When HfTa3C2 (P-3m1, trigonal) is calculated with DFT-r2SCAN, the conventional cell volume is 172.3 Å³, the number of formula units Z is 2 and the volume per atom is 14.36 Å³.
We ran r2SCAN+rVV10 on Na7Al3O8 (P-1, triclinic) and found that its cell volume V (36 atoms) is 452.9 Å³ and its volume per atom is 12.58 Å³.
We ran DFT-PBEsol on Pt3Si2 (Cmcm, orthorhombic) and found that its cell volume (20 atoms) is 297.7 Å³ and its volume per atom is 14.88 Å³.
We ran r2SCAN+D3(BJ) on InAl5N6 (P31m, trigonal) and found that its volume of the unit cell (Z = 1) is 132.5 Å³.
When Ni2AuCu (C2/m) is calculated with DFT-r2SCAN (remark: doubtful), the cell volume is 100.2 Å³, the number of formula units Z is 2 and the volume per atom is 12.53 Å³.
We ran DFT-r2SCAN on AgIn2AsTe2 (I-4m2, tetragonal) and found that its volume of the unit cell is 385.3 Å³, its number of formula units Z is 2 and its volume per atom is 32.11 Å³.
We ran DFT-r2SCAN on CaRhAl (P-62m, hexagonal) and found that its conventional cell volume (Z = 3) is 170.6 Å³ and its volume per atom is 18.95 Å³.
When HgP2 (P63/mmc) is calculated with PET-MAD-S 1.6 (machine-learned potential), the volume of the conventional unit cell is 139.0 Å³ and the number of atoms in the cell is 6.
We ran LAK on auricupride (AuCu3) and found that its conventional cell volume (Z = 1) is 55.42 Å³ and its volume per atom is 13.86 Å³.
When LaPt2Si2 (I4/mmm, tetragonal) is calculated with DFT-r2SCAN, the unit-cell volume (30 atoms) is 547.5 Å³.
We ran DFT-r2SCAN on Y4SiGe3 (Cm) and found that its conventional cell volume is 359.5 Å³ and its number of formula units Z is 2.
We ran DFT-HSE06 on TiNbC (I41md, tetragonal) and found that its volume of the conventional unit cell is 321.3 Å³ and its number of atoms in the cell is 24.
When Zr2Ti3Ge4 (P21/c, monoclinic) is calculated with DFT-PBEsol, the cell volume V (18 atoms) is 299.8 Å³.
We ran DFT-r2SCAN on BaAg2SiS3Se (P1, triclinic) and found that its conventional cell volume is 191.9 Å³, its number of atoms in the cell is 8 and its volume per atom is 23.99 Å³.
When Mn2FeTaO6 (R3) is calculated with r2SCAN+U, the unit cell volume (hexagonal axes) is 339.6 Å³ and the number of formula units Z is 3.
We ran DFT-r2SCAN on La2GdHfO5N (Cmc21, orthorhombic) and found that its unit cell volume (40 atoms) is 636.4 Å³.